First-principles data

r2SCAN+rVV10 gives DyCsGeI₆ [P312] a 5p orbital population per I atom (occupied states) of 5.3 and an I 5p-band center vs. VBM (occupied states) of -1.49 eV.
r2SCAN meta-GGA gives CuPd [R3̄m] a 4d orbital population per Pd atom (occupied states) of 9.4, a DOS-weighted average of E − E_F over occupied Pd 4d states of -2.80 eV, a 3d orbital population per Cu atom (occupied states) of 9.8 and a DOS-weighted average of E − E_F over occupied Cu 3d states of -2.21 eV.